formula & symmetry & method & result \\
\hline
BaBePH & P3m1 & SevenNet-l3i5 (machine-learned potential) & unit cell volume (4 atoms) 70.62 Å³; volume per atom 17.66 Å³ \\
CuNi9O10 & P-1 & r²SCAN+U & unit cell volume (Z = 1) 183.6 Å³ \\
orthorhombic HgZnSe2 & Ima2 & PBEsol & unit cell volume 817.7 Å³; number of atoms in the cell 32 \\
clausthalite (lead(II) selenide) & - & GFN1-xTB (tight binding) & unit cell volume (Z = 4) 208.3 Å³ \\
trigonal Nb4Mo3Ru2 & P-3m1 & PET-OMat-S (machine-learned potential) & unit cell volume 147.9 Å³; number of atoms in the cell 9; volume per atom 16.43 Å³ \\
orthorhombic Ge2SSe & Pmn21 & optB88-vdW & unit cell volume 190.1 Å³; number of formula units Z 2 \\
AgCuAl2 & Fm-3m & r²SCAN & unit cell volume 234.8 Å³; number of atoms in the cell 16 \\
monoclinic MgAs2O6 & C2/m & r²SCAN+D3(BJ) & unit cell volume (Z = 2) 216.9 Å³ \\
orthorhombic NiCuAl & Imm2 & HSE06 & unit cell volume 71.59 Å³; number of atoms in the cell 6 \\
gamma′-trinickel aluminide & - & LDA & unit cell volume (Z = 1) 42.30 Å³ \\
tetragonal Pt4AuCu & P4/mmm & PBEsol & unit cell volume (6 atoms) 88.52 Å³ \\
monoclinic Hf2GeSiO8 & P2/m & MACE-MPA-0 (machine-learned potential) & unit cell volume 128.4 Å³; number of atoms in the cell 12 \\